- orthorhombic Sn$_{2}$Pb$_{3}$Si$_{3}$ [Amm2]: PBEsol (remark: doubtful: the k-mesh, or the interpolation on it, may be too coarse) density of states within about 0.2 eV of the Fermi level 0.152 states/eV per atom
- monoclinic CuMgP$_{2}$O$_{7}$ [C2]: r2SCAN+U nearest neighbours (P–O) 1.50 Å, nearest neighbours (Mg–O) 1.96 Å, nearest neighbours (Cu–O) 2.00 Å
- tetragonal Ba$_{2}$AgCd$_{4}$Al$_{3}$ [P-4m2]: HSE06 density of states within about 0.2 eV of the Fermi level 0.402 states/eV per atom
- trigonal Sr$_{2}$AgHgBi$_{2}$ [P3m1], -0.75% (0001) biaxial strain: r2SCAN+rVV10+SOC density of states within about 0.4 eV of the Fermi level 0.228 states/eV per atom